Calculations on the (11-23) surface of Ta5N6 in P63/mcm with DFT-PBEsol yield a specific surface energy of 2.4 J m⁻². With r²SCAN+SOC, we obtain for electrons in PbZrO3 in Pba2 a thermopower at room temperature for a doping level of 1e+18 cm⁻³ of -476 μV K⁻¹, a thermopower at room temperature for a doping level of 1e+19 cm⁻³ of -282 μV K⁻¹, a thermopower at room temperature for a doping level of 1e+20 cm⁻³ of -114 μV K⁻¹ and a thermopower at room temperature for a doping level of 1e+21 cm⁻³ of -28 μV K⁻¹. With DFT-r2SCAN, we obtain for In2NiTb in No. 63 an unscreened free-carrier plasma energy ħω_p of 3.68 eV, a minimum unscreened plasma energy over polarizations of 3.13 eV, a lowest bulk plasmon energy of 12.80 eV, a plasmonic figure of merit −ε′/ε″ at 633 nm of 0.02, a solar absorptance αs (opaque) of 45 % and a T_vis of a 10 nm film of 26 %. With DFT-r2SCAN, we obtain for Cr2GaMo in No. 40 a bulk modulus B of 131 GPa. With r²SCAN+rVV10, we obtain for Rb6MgS4 in P63mc (at 300 K) an a-axis phonon thermal conductivity κph of 0.90 W m⁻¹ K⁻¹, a lattice thermal conductivity along [010] of 0.90 W m⁻¹ K⁻¹ and a κ_lat (c axis) of 0.94 W m⁻¹ K⁻¹. With revPBE+D3, we obtain for rutile MgF2 in P42/mnm a static εr of 6. Measurements on it find a static permittivity of 5.1 (hundreds of MHz to tens of GHz). Calculations on HfIn5Pd in No. 123 with DFT-r2SCAN yield a Hf 5d PDOS per atom integrated over occupied states of 3.2, an occupied Hf 5d band center relative to the Fermi level of -2.52 eV, a Pd 4d PDOS per atom integrated over occupied states of 9.3, an occupied Pd 4d band center relative to the Fermi level of -3.93 eV, an In 5s PDOS per atom integrated over occupied states of 1.1 and an occupied In 5s band center relative to the Fermi level of -6.23 eV. With DFT-HSE06, we obtain for GaIn2P3 in No. 156 (-0.75% biaxial strain parallel to (0001)) a computed minimum direct band gap of 1.443 eV. Calculations on FeGaMnNi4Si in No. 123 (1/1 superlattice) with DFT-HSE06 yield a net magnetic moment μ of 1.0 μB per atom. Calculations on La4NSn2 in No. 11 with DFT-r2SCAN yield a total spin moment M_spin with spin–orbit coupling (SOC) of 0.84 μB per formula unit. Calculations on AuNiRhZn3Zr3 in No. 174 with DFT-r2SCAN yield an E_f of -0.6 eV atom⁻¹. Calculations on RhZr3 in No. 123 with DFT-r2SCAN yield an unscreened free-carrier plasma energy ħω_p of 4.25 eV, a minimum unscreened plasma energy over polarizations of 3.98 eV, a lowest bulk plasmon energy of 10.50 eV, a plasmonic figure of merit −ε′/ε″ at 633 nm of 0.36, a solar absorptance αs (opaque) of 36 % and a T_vis of a 10 nm film of 21 %. With PET-OMat-S (machine-learned potential), we obtain for Mn4InAl in Cmmm an atomic volume of 13 A^3/atom. Calculations on CrNbP in No. 189 with DFT-r2SCAN yield a ρλ along the worst axis of 34.2 ×10⁻¹⁶ Ω m². Calculations on a (101)-oriented Bi2Fe surface in No. 140 (8.7-Å-thick slab) with HSE12 (remark: doubtful: the result may have an error that comes from the set-up or the analysis) yield a largest atomic spin magnetic moment of 3.154 Bohr magnetons. With DFT-r2SCAN, we obtain for BaGePdSn2 in No. 107 a perceptual lightness L* of 80, a CIELAB a* of -3, a CIE b* of 0.00 and a C* of 3.